crystal, symmetry, theory, result
Ni5Ir, #38, r2SCAN, cell volume V (12 atoms) 136.2 Å³; volume per atom 11.35 Å³
KRhTe2, #166, r2SCAN, "cell volume V (hexagonal axes, Z = 3) 338.2 Å³"
Y2BC3, #44, r2SCAN, cell volume V 123.1 Å³; number of atoms in the cell 12; volume per atom 10.25 Å³
Ca3CdO4, #65, PET-OMAD-S (machine-learned potential), cell volume V (16 atoms) 213.5 Å³
Hf2Ni2Sn, #136, PBEsol, cell volume V 326.6 Å³; number of atoms in the cell 20
RuNiGe2, #31, CHGNet 0.3.0 (machine-learned potential), cell volume V 115.8 Å³; number of formula units Z 2
HfMoZr4N6, Pm, HISS, cell volume V 137.4 Å³; number of atoms in the cell 12
Ba4Mg(CN2)4F2, #14, r2SCAN, cell volume V (Z = 2) 572.7 Å³
SrCaI4, Cmmm, PBEsol, cell volume V 528.7 Å³; number of formula units Z 2
Rh3IrAl4, P4/mmm, PBEsol, cell volume V 105.5 Å³; number of atoms in the cell 8
La2PbI2, R-3m, vdW-DF3-opt1, cell volume V (hexagonal axes) 590.4 Å³; number of formula units Z 3; volume per atom 39.36 Å³
cubic MoF6, Im-3m, r2SCAN+rVV10, cell volume V (14 atoms) 253.0 Å³; volume per atom 18.07 Å³